Simulation summary

r2SCAN predicts that SrHg5 (space group P6/mmm, #191) has a unit-cell volume of 165.4 Å³, a number of formula units Z of 1 and a volume per atom of 27.56 Å³.
r2SCAN gives Bi2ZnO6 (space group P42/mnm, #136) a unit-cell volume (18 atoms) of 230.4 Å³ and a volume per atom of 12.80 Å³.
LDA gives SnTiC2 (space group R-3m) a unit-cell volume (hexagonal axes, 12 atoms) of 134.4 Å³ and a volume per atom of 11.20 Å³.
PBEsol predicts that bismuth copper oxytelluride (space group P4/nmm, #129) has a unit-cell volume of 152.1 Å³ and a number of formula units Z of 2.
PBEsol predicts that NiAs-type VP (space group P63/mmc) has a unit-cell volume (Z = 2) of 51.53 Å³ and a volume per atom of 12.88 Å³.
PET-OMAD-S (machine-learned potential) predicts that SrRh6Sn3As (space group P-6m2, #187) has a unit-cell volume (11 atoms) of 191.5 Å³.
r2SCAN gives Li2MgTiO4 (space group Pc, #7) a unit-cell volume of 178.4 Å³ and a number of atoms in the cell of 16.
HSE06 predicts that Mo2RhAg (space group Pmmm, #47) has a unit-cell volume of 60.27 Å³, a number of atoms in the cell of 4 and a volume per atom of 15.07 Å³.